Calculations on Y6GeTe5 (space group C2/m) with r2SCAN+rVV10 yield an absorption of a small sphere in water (400 to 700 nm) of 13 μm²/μm³ and an absorption of a small sphere in water (700 to 1350 nm) of 20 μm²/μm³.

Calculations on Ti3Fe2Ga3 (space group P-62m) with r2SCAN meta-GGA yield an absorption of a small sphere in water (400 to 700 nm) of 13 μm²/μm³ and an absorption of a small sphere in water (700 to 1350 nm) of 3.9 μm²/μm³.

Calculations on Mg3PtAg (space group Cmcm) with r2SCAN meta-GGA yield an absorption of a small sphere in water (400 to 700 nm) of 21 μm²/μm³ and an absorption of a small sphere in water (700 to 1350 nm) of 2.9 μm²/μm³.

With r2SCAN meta-GGA, we obtain for Mg4Ag2Zn (space group R-3m) an absorption of a small sphere in water (400 to 700 nm) of 11 μm²/μm³ and an absorption of a small sphere in water (700 to 1350 nm) of 3.4 μm²/μm³.